With HSE06 hybrid DFT, we obtain for an Al-for-Si substitution in SnTiCa2Si2O10 (P-1) a (0/-1) thermodynamic transition level above the valence band edge of 0.91 eV and a (0/-1) thermodynamic transition level below the conduction band edge of 4.14 eV. With r2SCAN meta-GGA, we obtain for CuNiLa2 (P4/mmm) a DOS within ~0.2 eV of E_F of 0.936 states/eV per atom, an average Fermi velocity of 4.113 10⁵ m/s and a relative energy vs. the P21/m polymorph of 66.51 meV/atom. Calculations on InLiP2 (P-421m) with r2SCAN+rVV10 yield a calculated smallest direct gap of 1.87 eV. With r2SCAN meta-GGA, we obtain for In11Sb3O24 (P1) an average volume per atom of 12.3 Å^3/atom. With r2SCAN meta-GGA, we obtain for the (111) surface of Mg3Mn2Al18 (Fd-3m) (ending in Mg over 3 Al and, on the other side, ending in 3 Al over 3 Al and 6 Al) an average surface energy of the two slab faces of 0.94 J m-2 and a mean tensile surface stress τ (in-plane average) of 2.2 N/m. Calculations on Ga on the Ge site in alpha-Ga4GeO8 (C2/m) with DD-RSH-CAM (remark: further charges may be stable) yield a 300 K emission peak width (FWHM) for capture of a CBM electron by the 0 charge state of 0.77 eV. With r2SCAN meta-GGA, we obtain for DyCuPb (P63mc) an a-axis resistivity at 300 K of 21 μΩ cm and a resistivity parallel to c at 300 K of 62 μΩ cm. With PBEsol+U, we obtain for Ru2MgO6 (P42/mnm) (remark: without LO-TO splitting) a highest Γ-point phonon frequency of 771 cm^-1.